| compound | symmetry | functional | result |
|---|---|---|---|
| Ba3Al2Sn2 | Immm | r2SCAN meta-GGA | root-mean-square displacement of Ba along one axis at 0 K 0.042 Å; root-mean-square displacement of Al along one axis at 0 K 0.060 Å; root-mean-square displacement of Sn along one axis at 0 K 0.042 Å |
| BaGe(AsO4)2 | C2/m | r2SCAN meta-GGA | root-mean-square displacement of Ba along one axis at 0 K 0.041 Å; root-mean-square displacement of Ge along one axis at 0 K 0.035 Å; root-mean-square displacement of As along one axis at 0 K 0.034 Å; root-mean-square displacement of O along one axis at 0 K 0.059 Å |